Crystal & Space group & Functional & Result \\
\hline
tetraphosphorus octoxide (P$_4$O$_8$) & C2/c, monoclinic & the Bethe-Salpeter equation (on r2SCAN's bands) & BSE binding energy of the lowest singlet exciton 1.743 eV; singlet–triplet energy gap ΔE$_{ST}$ 1283.1 meV; oscillator strength of the first bright exciton along its strongest polarization direction 1.85 per nm³; total oscillator strength f$_{tot}$ of the first bright exciton 0.62 per nm³; energy spacing from the lowest singlet exciton (S$_1$) to the first nondark one 0.000 meV; energy of the first bright exciton relative to the lowest singlet exciton 0.000 meV \\
LN-type zinc metastannate & - & the Bethe-Salpeter equation (on r2SCAN's bands) & BSE binding energy of the lowest singlet exciton 0.180 eV; energy spacing from the lowest singlet exciton (S$_1$) to the first nondark one 180 meV \\